Calculated properties

Pmn21 Cu2HgSiSe4(010) on I-42d CuGaSe2(101) / r2SCAN+rVV10 with HSE06 band edges / valence offset (film less substrate) -0.40 eV / conduction offset (film less substrate) -0.72 eV
O6 Sc2 Te1 (No. 150) / r2SCAN+D4 / density 4.92 g/cm³ / energy above competing phases -74 meV/atom